Computed values

According to DFT (r2SCAN), Li₃Pt₂In₃ [R3m, rhombohedral] has an imaginary part of the interband dielectric function at 3 eV of 7.6 and an imaginary part of the interband dielectric function at 5 eV of 5.0.
At the DFT (r2SCAN) level, Ni2Rh5Pt [I4/mmm] shows an imaginary part of the interband dielectric function at 3 eV of 14 and an imaginary part of the interband dielectric function at 5 eV of 4.2.
At the DFT (r2SCAN) level, Ca8NiAu2 [C2/m] shows an imaginary part of the interband dielectric function at 3 eV of 2.6 and an imaginary part of the interband dielectric function at 5 eV of 3.2.
According to DFT (r2SCAN), Ca2Au2Sn [Immm] has an imaginary part of the interband dielectric function at 0.5 eV of 19, an imaginary part of the interband dielectric function at 0.75 eV of 21, an imaginary part of the interband dielectric function at 1 eV of 50, an imaginary part of the interband dielectric function at 1.25 eV of 57, an imaginary part of the interband dielectric function at 1.5 eV of 29 and an imaginary part of the interband dielectric function at 2 eV of 14.